Simulation summary

| crystal | space group | experimental value | functional | remark | formation energy [eV/atom] |
|---|---|---|---|---|---|
| Ba3In2Ga2Ge4 | P-3m1 | - | DFT-r2SCAN | - | -0.54 |
| ScPd6Pt | P4/mmm | - | DFT-r2SCAN | - | -0.45 |
| La2CoGeO6 | #148 | - | r2SCAN+U | - | -2.82 |
| C11H14O2S | P21 | - | r2SCAN+rVV10 | - | -0.17 |
| Lu2RuB6 | #55 | - | DFT-r2SCAN | - | -0.80 |
| transjordanite (Ni2P) | - | formation enthalpy = -44 kcal/mol, or -0.636 eV/atom (298 K) | OFR2 | - | -0.46 |
| CdSe6Br2 | #12 | - | r2SCAN+rVV10 | - | -0.31 |
| ZrTiCu | #107 | - | DFT-r2SCAN | - | -0.11 |
| Zr2NbSe4 | C2/m | - | DFT-r2SCAN | - | -1.32 |
| SrMnWO6 | #149 | - | WC | doubtful: it includes the strain energy of another functional's geometry | -2.33 |
| Cd3S2Se | #15 | - | TM | doubtful: it includes the strain energy of another functional's geometry | -0.57 |
| Ta3N | P6322 | - | DFT-r2SCAN | - | -0.73 |
| Ba8RhPd2In | #10 | - | DFT-r2SCAN | - | -0.34 |
| Sr2InPuS5 | Cmc21 | - | r2SCAN+rVV10 | - | -1.91 |
| ordered AgI1.5Br0.5 | #11 | - | rev-vdW-DF2 | - | -0.15 |
| C13H13N4O7P | #2 | - | r2SCAN+rVV10 | - | -0.19 |